crystal; symmetry; case; theory; result
Mn-cordierite (Al4Mn2Si5O18); -; at 600 K; r²SCAN+U; "phononic part of the thermal conductivity 3.0 W/(m K); lattice thermal conductivity κ_pure of isotopically pure material 3.0 W/(m K); lattice thermal conductivity κ_L for 100 nm grains 2.5 W/(m K); lattice thermal diffusivity 1.2 mm²/s; C_V/V 2.57 MJ/(m³ K); heat-capacity-weighted anharmonic linewidth (% of frequency) 3.5"
In2ZnTeS3; P2/m; at 600 K; r²SCAN+rVV10; "phononic part of the thermal conductivity 2.0 W/(m K); lattice thermal conductivity κ_pure of isotopically pure material 2.0 W/(m K); lattice thermal conductivity κ_L for 100 nm grains 1.4 W/(m K); lattice thermal diffusivity 1.2 mm²/s; C_V/V 1.60 MJ/(m³ K); heat-capacity-weighted anharmonic linewidth (% of frequency) 4.8"
GaMn2MgO6; P1; at 300 K; r²SCAN+U; "κ_lat (a axis) 11 W/(m K); lattice thermal conductivity along [010] 11 W/(m K); c-axis lattice thermal conductivity 12 W/(m K)"
CoAsS (cobalt arsenic sulfide); P2_13; at 600 K; r²SCAN; "phononic part of the thermal conductivity 13 W/(m K); lattice thermal conductivity κ_pure of isotopically pure material 13 W/(m K); lattice thermal conductivity κ_L for 100 nm grains 8.8 W/(m K); lattice thermal diffusivity 4.8 mm²/s; C_V/V 2.79 MJ/(m³ K); heat-capacity-weighted anharmonic linewidth (% of frequency) 0.59"